NbTa2C3 (P-3m1) (under 1.5 GPa pressure) was studied in PW91, where its density of states at the Fermi level equals 0.288 states/eV per atom.

Within DFT (PBEsol), GaAlC (F-43m) is found to have a density of states at the Fermi level of 0.302 states/eV per atom and a mean Fermi velocity of 10.12 10⁵ m/s.

Within r2SCAN meta-GGA, MoTa(100) surface (Cmmm) (d_slab = 9.7 Å) is found to have a density of states at the Fermi level of 1.112 states/eV per atom.

NbBiPb2O6 (P4/mmm) was studied in DFT-LDA, where its density of states at the Fermi level equals 0.217 states/eV per atom.